First-principles data

Ba$_4$SSe$_3$ (P4/mmm, no. 123) / PET-OMAD-S (machine-learned potential) / entropy at 298.15 K 361.68 J/(mol K)